Crystal	Symmetry	System	Theory	Mean S–neighbor distance (3 nearest neighbors) [angstrom]	Mean Se–neighbor distance (3 nearest neighbors) [angstrom]
RbScSeS	Pc	2 + 2 superlattice	HSE06	2.618	2.746
Zr2PSeS	P2/m	-	r2SCAN+D3(BJ)	2.562	2.687